HSE06+D3 predicts that C5H9NO6S [P-1] (+3% [001] uniaxial strain) has a longest distance from H to its first shell of neighbours of 1.338 Å and a mean transverse strain of -0.564 %.